rosiaite-type SrSb2O6 by DFT (PBE) -> unit cell volume (9 atoms) 135.6 Å³
GaP by PBE+rVV10L -> unit cell volume (Z = 4) 164.9 Å³, volume per atom 20.61 Å³
ilmenite-type CaPbO3 by hybrid DFT (HSE06) -> unit cell volume (hexagonal axes) 430.5 Å³, number of atoms in the cell 30, volume per atom 14.35 Å³
CsKScBiS4 (No. 10) by DFT (r2SCAN) -> unit cell volume 214.6 Å³, number of atoms in the cell 8, volume per atom 26.82 Å³
NaLaSnSe4 (No. 26) by r²SCAN+rVV10 -> unit cell volume (14 atoms) 373.0 Å³
VNi5 (P-62m) by DFT (r2SCAN) -> unit cell volume 64.19 Å³, number of formula units Z 1
In3SbS2 (No. 69) by HISS+SOC -> unit cell volume (24 atoms) 581.0 Å³, volume per atom 24.21 Å³
BiVSe4 (No. 63) by DFT (PBEsol) -> unit cell volume (24 atoms) 682.0 Å³
YOsGe3 (I4mm) by PET-OMat-S (machine-learned potential) -> unit cell volume 196.6 Å³, number of formula units Z 2, volume per atom 19.66 Å³
LiOsO2F2 (No. 18) by DFT (r2SCAN) -> unit cell volume 126.7 Å³, number of formula units Z 2
Ra4SrO5 (R-3m) by hybrid DFT (HSE06) -> unit cell volume (hexagonal axes) 659.7 Å³, number of atoms in the cell 30
pyrochlore Yb2Ti2O7 by DFT (PBEsol) (remark: doubtful) -> unit cell volume (88 atoms) 983.4 Å³